{"formula": "Hf2La2O7 pyrochlore", "lab value": "highest zone-centre phonon = 755 cm⁻¹ (pyrochlore, powder, highest Raman-active mode, F2g, Raman spectroscopy)", "xc": "r2SCAN, harmonic", "remark": "without LO-TO splitting", "ω_max(Γ) [cm⁻¹]": 756}
{"formula": "OSn2Sr6", "sg": "P21/c, monoclinic", "xc": "r2SCAN", "crystal density [g/cm³]": 4.38}
{"formula": "Rh3WZn2", "sg": "P4/mmm, tetragonal", "xc": "r2SCAN", "real part of the relative permittivity at 633 nm": -2.0, "optical dielectric constant (imaginary part, 633 nm)": 26}
{"formula": "H2O12S3Th", "sg": "P-1, triclinic", "xc": "r2SCAN", "bulk modulus [GPa]": 40.6}